Computed values

Task: estimate the r2SCAN+rVV10 with HSE06 band edges result for Ir(001) on Li2O(111) (antifluorite structure).
Answer: electron barrier 4.05 eV

Q: What does r2SCAN+rVV10 with HSE06 band edges give for O on Br's site in CsNb4Br11 in Pmma (site 4j at 0.09 0.5 0.22)?
A: The relaxation energy (hole capture at charge -1) is 0.31 eV, the mean phonon energy (hole capture at charge -1) is 24 meV and the lower bound on the Huang Rhys factor (hole capture at charge -1) is 12.8.

Q: What does r2SCAN meta-GGA give for Nb4V2Ge3C3 in C2/c, monoclinic?
A: The mean Bader basin volume (Nb) is 12.8 Å³, the mean Bader basin volume (V) is 9.3 Å³, the mean Bader basin volume (Ge) is 19.3 Å³ and the mean Bader basin volume (C) is 11.4 Å³.

Q: What does r2SCAN+U give for monoclinic cerium orthoniobate (at 300 kelvin)?
A: The lattice thermal conductivity (a) is 3.1 W/(m K), the lattice thermal conductivity (b) is 2.5 W/(m K) and the lattice thermal conductivity (c) is 3.4 W/(m K).

Q: What does r2SCAN meta-GGA give for ScHf5Zr6 in Cmmm, orthorhombic?
A: The states at the Fermi level per eV per atom of its element (Sc 3d) is 1.07, the states at the Fermi level per eV per atom of its element (Hf 5d) is 1.11 and the states at the Fermi level per eV per atom of its element (Zr 4d) is 1.29.

Q: What does r2SCAN meta-GGA give for BP4O7N3 in Cc, monoclinic?
A: The net moment is 0.00 μB/atom.

Task: estimate the r2SCAN meta-GGA result for Ta2AuC in R-3m.
Answer: interband ε2 (0.5 eV) 18, interband ε2 (0.75 eV) 22, interband ε2 (1 eV) 24, interband ε2 (1.25 eV) 22, interband ε2 (1.5 eV) 23 and interband ε2 (2 eV) 20

Q: What does r2SCAN meta-GGA give for Sr7Hf(BO3)6 in R-3, rhombohedral?
A: The electron Frohlich coupling is 3.41, the electron polaron binding is 190 meV, the electron polaron mass is 1.4 m_e, the hole Frohlich coupling is 12.5 and the mean longitudinal polar phonon is 53 meV.

Q: What does r2SCAN+rVV10 give for P-3m1 ZrS2(0001) on Fm-3m Rb2S(110), fit 3?
A: The work of separation is 0.409 J/m², the shortest distance across is 3.31 Å and the interface dipole is 1.98 eV.

Task: estimate the r2SCAN meta-GGA result for Zr4C2SbSe in P-6m2, hexagonal.
Answer: electron phonon coupling lambda 0.57, three lowest branches share of lambda 46 %, superconducting temperature 2.0 K, superconducting temperature anisotropic 2.7 K, superconducting temperature by McMillan's formula 2.4 K and superconducting temperature by Allen and Dynes formula 2.5 K

Q: What does r2SCAN meta-GGA give for SrNiZrS3 in Cmcm, orthorhombic?
A: The states at the Fermi level per eV per atom of its element (Sr 4d) is 0.037, the states at the Fermi level per eV per atom of its element (Ni 3d) is 0.27, the states at the Fermi level per eV per atom of its element (Zr 4d) is 0.24 and the states at the Fermi level per eV per atom of its element (S 3p) is 0.045.

Q: What does HSE06 + SOC give for holes in Mg(H2PO4)2·4H2O in P-1, triclinic (remark: The holes are so heavy that they may hop rather than move in bands, which the calculation assumes)?
A: The Seebeck coefficient at 600 K (doping 1e+18 per cm³) is 771 μV/K, the Seebeck coefficient at 600 K (doping 1e+19 per cm³) is 572 μV/K, the Seebeck coefficient at 600 K (doping 1e+20 per cm³) is 374 μV/K and the Seebeck coefficient at 600 K (doping 1e+21 per cm³) is 171 μV/K.

Task: estimate the r2SCAN meta-GGA result for TiTaRh6 in P4/mmm.
Answer: interband ε2 (0.5 eV) 21, interband ε2 (0.75 eV) 28, interband ε2 (1 eV) 47, interband ε2 (1.25 eV) 39, interband ε2 (1.5 eV) 37 and interband ε2 (2 eV) 46

Task: estimate the GGA-PBEsol result for RbScTe2 in R-3m, rhombohedral (remark: without LO-TO splitting).
Answer: top optical phonon 236 cm-1

Q: What does r2SCAN+U give for KFeCr2O8 in P-3?
A: The net moment is 0.00 μB/atom.

Q: What does r2SCAN meta-GGA give for Tl2CuPdCl6 in I4/mmm?
A: The energy of formation is -0.91 eV/atom.

Task: estimate the r2SCAN+rVV10 result for Pm-3m PrB6(111) on P-3m1 HfTe2(0001).
Answer: work of separation 0.464 J/m², shortest distance across 3.06 Å and contact potential -0.905 eV

Task: estimate the PET-OMat-S (machine-learned potential) result for Ti3CuZn2 in P4/mmm, tetragonal (remark: without LO-TO splitting).
Answer: top optical phonon 233 cm-1

Q: What does r2SCAN+rVV10 give for TlLa(CO3)2 in C2/c, monoclinic?
A: The energy of formation is -2.11 eV/atom.

Task: estimate the r2SCAN meta-GGA result for PrPO4 in P21/c.
Answer: field gradient Vzz (P) -1.02 ×10²¹ V/m² and field gradient's asymmetry (P) 0.54

Task: estimate the r2SCAN meta-GGA result for CaLaAl3O7 in Cmm2.
Answer: powder d 0.16 pm/V, largest d with pump and harmonic polarised alike 0.23 pm/V and Miller ratio 0.017 pm/V

Task: estimate the optB86b-vdW result for a (110) slab of L21 MnCu2Al (8.3-Å-thick slab).
Answer: work function 4.69 eV

Task: estimate the r2SCAN with HSE06 band edges result for Fr vacancy in Fr3Lu(PO4)2 in P-3m1 (site 2d at 1/3 2/3 0.23) (remark: further charges may be stable).
Answer: emission width at 300 K (electron capture at charge 0) 0.78 eV

Q: What does r2SCAN meta-GGA give for BaScGe in P4/nmm?
A: The site moments (Ba) is 0.12 μB, the site moments (Sc) is 0.33 μB and the site moments (Ge) is -0.05 μB.